DFT results

Compound & Symmetry & Method & Result \\
\hline
Bi3AsS6 & P21/m & r2SCAN+rVV10 & electron mass within layers 0.25 m_e; electron density of states mass 0.51 m_e; effective density of conduction states at 300 K 9.2e+18 per cm³; distance to the next conduction band 0.57 eV; hole mass 1.6 m_e; hole mass within layers 1.4 m_e \\
MnSb$_2$F$_{12}$ & P$\bar{1}$, no. 2 & r2SCAN+U+rVV10 & electron mass within layers 0.76 m_e; electron density of states mass 0.75 m_e; effective density of conduction states at 300 K 1.6e+19 per cm³; distance to the next conduction band of its spin 0.90 eV; hole mass 37 m_e; hole mass within layers 25 m_e \\
C7H6AgN5 & P21/c & r2SCAN+rVV10 & electron mass within layers 2.5 m_e; electron density of states mass 1.9 m_e; effective density of conduction states at 300 K 6.8e+19 per cm³; distance to the next conduction band 0.08 eV; hole mass 12 m_e; hole mass within layers 25 m_e \\
C$_3$HF$_6$KO$_4$S$_2$ & C2/c, no. 15 & r2SCAN+rVV10 & electron mass within layers 1.9 m_e; electron density of states mass 3.0 m_e; effective density of conduction states at 300 K 1.3e+20 per cm³; distance to the next conduction band 0.00 eV; hole mass within layers 41 m_e; hole density of states mass 20 m_e \\
KAs$_2$F$_7$ & P2$_1$/c, no. 14 & r2SCAN+rVV10 & electron mass within layers 2.2 m_e; electron density of states mass 5.7 m_e; effective density of conduction states at 300 K 3.4e+20 per cm³; distance to the next conduction band 0.00 eV; hole mass 6.2 m_e; hole mass within layers 4.3 m_e \\
MnSrNa$_2$Br$_8$ & P2/m, no. 10 & r2SCAN+U+rVV10 & electron mass within layers 9.4 m_e; electron density of states mass 4.8 m_e; effective density of conduction states at 300 K 2.6e+20 per cm³; distance to the next conduction band of its spin 0.24 eV; distance to the conduction bottom of the other spin 2.49 eV; hole mass 1.0 m_e \\
PbNpO$_8$Te$_2$ & C2/m, no. 12 & r2SCAN+rVV10 & electron mass within layers 2.8 m_e; electron density of states mass 6.3 m_e; effective density of conduction states at 300 K 4e+20 per cm³; distance to the next conduction band of its spin 0.08 eV; hole density of states mass 29 m_e; effective density of valence states at 300 K 4e+21 per cm³ \\